Calculated properties

- CrFe2AlGe2 [Cmmm]: r2SCAN meta-GGA conventional cell volume (Z = 2) 181.7 Å³, volume per atom 15.14 Å³
- YPd2Si2 [I4/mmm]: PET-OMAD-S (machine-learned potential) cell volume (10 atoms) 166.3 Å³
- Ti5Ru6Al [Immm]: DFT (PBEsol) unit cell volume 335.3 Å³, number of formula units Z 2
- TcO2 [I41/amd]: MACE-MPA-0 (machine-learned potential) volume of the unit cell 149.5 Å³, number of atoms in the cell 12
- Au6Hg5 [P63/mcm]: r2SCAN meta-GGA unit-cell volume (Z = 2) 448.1 Å³, volume per atom 20.37 Å³
- α-quartz SiO2 [P3121]: DFT (PBEsol) unit-cell volume 115.4 Å³, number of atoms in the cell 9
- WMo7 [I4/mmm]: r2SCAN meta-GGA conventional cell volume 250.9 Å³, number of atoms in the cell 16, volume per atom 15.68 Å³
- Ta3NbMo4 [Im-3m]: DFT (PBEsol) volume of the conventional unit cell 260.8 Å³, number of atoms in the cell 16, volume per atom 16.30 Å³
- NbWSe4 [Pm]: GFN1-xTB (tight binding) volume of the conventional unit cell 107.3 Å³, number of atoms in the cell 6
- Gd2Pd2Cd [P4/mbm]: PBE+U unit-cell volume 230.6 Å³, number of atoms in the cell 10
- PrNiC2 [Amm2]: MS-B86bl cell volume (Z = 2) 106.6 Å³, volume per atom 13.32 Å³
- Ta3C2 [P-3m1]: vdW-DF3-opt2 unit cell volume 63.78 Å³, number of atoms in the cell 5, volume per atom 12.76 Å³
- Sc3InN4 [Pm-3m]: DFT-LDA unit cell volume 90.36 Å³, number of formula units Z 1
- LiAgIrF6 [C2/c]: r2SCAN meta-GGA cell volume 488.2 Å³, number of formula units Z 4
- BeZnSi2As4 [P2221]: r2SCAN meta-GGA unit cell volume 323.5 Å³, number of atoms in the cell 16
- BaSrI2Br2 [Pmn21]: PET-OMat-S (machine-learned potential) conventional cell volume 440.8 Å³, number of atoms in the cell 12